First-principles data

According to r2SCAN, SrCa₃Zn₄ [P4/mmm, No. 123] has an ε″ (interband, 3 eV) of 5.0 and an ε″ (interband, 5 eV) of 4.0.
At the r2SCAN level, Y₂Sc₃S₆ [C2/m, No. 12] shows an ε″ (interband, 3 eV) of 0.81 and an ε″ (interband, 5 eV) of 6.6.